delta′-dititanium nitride (Ti2N), +0.75% biaxial strain in the (110) plane
functional: PBEsol+DMFT
electronic heat capacity coefficient: 3.633 mJ/(mol K²)

orthorhombic Sc3Fe2RuSi3 in Amm2, orthorhombic
functional: PBEsol+DMFT
electronic heat capacity coefficient: 17.604 mJ/(mol K²)